Simulation summary

- C1 Pt2 Zr6 (P21/c): r²SCAN conventional cell volume (Z = 2) 360.2 Å³, volume per atom 20.01 Å³
- I1 P1 Pb1 Sr1 (Pmm2): PBE cell volume V (Z = 1) 182.2 Å³, volume per atom 45.54 Å³
- Ge5 Sn1 (I-4m2): PBEsol unit cell volume (Z = 2) 296.4 Å³
- Co2 Fe8 Ge1 (C2/m): r²SCAN unit cell volume (Z = 2) 256.1 Å³, volume per atom 11.64 Å³
- Al6 Tc1 (Cmcm): r²SCAN cell volume 444.9 Å³, number of atoms in the cell 28
- Al2 B3 N3 P2 (R3m): PET-OMat-S (machine-learned potential) cell volume V (hexagonal axes, Z = 3) 311.2 Å³
- Hg3 S2 Te1 (Imm2): r2SCAN+rVV10 volume of the conventional unit cell (12 atoms) 340.7 Å³, volume per atom 28.39 Å³
- B6 Bi1 P3 Sb2 (P3m1): LAK volume of the conventional unit cell 188.3 Å³, number of atoms in the cell 12, volume per atom 15.69 Å³
- Li2 S3 Y2 (R-3m): PBEsol unit cell volume (hexagonal axes, Z = 3) 379.9 Å³
- Cu1 W9 (Cmmm): PET-OMat-S (machine-learned potential) unit cell volume 316.4 Å³, number of atoms in the cell 20
- C7 Hf3 Nb2 Ti2 (Imm2): r²SCAN unit-cell volume (28 atoms) 322.1 Å³
- Pd1 Si1 (Cmcm): r2SCAN-L unit-cell volume 126.0 Å³, number of atoms in the cell 8
- C28H30N4O2S2 (P-1): r2SCAN+rVV10 cell volume 603.9 Å³, number of formula units Z 1, volume per atom 9.150 Å³
- BC8 Ge: Tersoff (force field) unit cell volume (16 atoms) 335.6 Å³
- NiPt3Pd8Tl4 (I4/mmm): MACE-MPA-0 (machine-learned potential) cell volume V (Z = 2) 547.3 Å³, volume per atom 17.10 Å³
- ordered GeTe0.25Se0.75 (R3m): PBEsol cell volume (hexagonal axes, 24 atoms) 551.7 Å³